We ran r²SCAN+rVV10 on Y2Te5 in Cmcm and found that its atomic volume is 29.7 Å^3/atom.